{"formula": "Cu2InAlSe4", "sg": "I-4", "case": "praseodymium at the indium position, in the growth that favours it most", "xc": "r²SCAN with HSE06 band edges", "formation energy with the Fermi level at midgap [eV]": 1.26}
{"formula": "ordered Ga0.125Al0.875N", "sg": "Cm", "case": "magnesium at the gallium position, in the growth that favours it most", "xc": "r²SCAN with HSE06 band edges", "remark": "further charges may be stable", "formation energy with the Fermi level at midgap [eV]": 0.50}
{"formula": "ordered GaAs0.25P0.75", "sg": "P-43m", "case": "phosphorus antisite on the gallium site, in the growth that favours it most", "xc": "r²SCAN with HSE06 band edges", "formation energy with the Fermi level at midgap [eV]": 2.19}
{"formula": "AlN", "sg": "F-43m", "case": "S on N's site, in the growth that favours it most", "xc": "r²SCAN with HSE06 band edges", "formation energy with the Fermi level at midgap [eV]": 0.50}